Simulation summary

Formula, Space group, System, Method, Remark, Result
AgNb3O8, Ibam, self-trapped hole, r2SCAN meta-GGA, -, E_trap 0.47 eV; energy level above the valence band maximum 1.07 eV; distortion energy E_dist 0.60 eV; migration barrier 0.17 eV
ordered GaAs0.25P0.75, P-43m, self-trapped electron, r2SCAN meta-GGA, no self-trapped carrier was found, E_trap 0.00 eV